MoAlB MAB phase by HSE06+SOC => undoped Seebeck coefficient (c, 300 K) -11 μV/K, undoped Seebeck coefficient (c, 600 K) -16 μV/K, undoped Seebeck coefficient (c, 900 K) -18 μV/K